Calculated properties

Q: What does r²SCAN with HSE06 band edges give for the 4H-SiC(000-1)–AgZn interface (remark: this method failed its lab check)?
A: The n-SBH is 2.67 eV and the p-SBH is 0.47 eV.

Q: What does r2SCAN give for hexagonal Nb4GeB2As in P-6m2?
A: The CIE L* is 74, the CIELAB a* (+ red, − green) is 3, the CIELAB yellow-blue coordinate b* is 2 and the C*_ab is 4.

Q: What does r²SCAN+U give for monoclinic Bi2NiRuO6 in P21/c?
A: The modulus of the Ni atomic spin moment with SO coupling is 1.67 μB and the modulus of the Ru atomic spin moment with SO coupling is 1.02 μB.

Task: estimate the r²SCAN with HSE06 band edges result for the 3C-SiC(001)–HfN interface (remark: this method failed its lab check).
Answer: n-SBH 0.32 eV and p-SBH 1.91 eV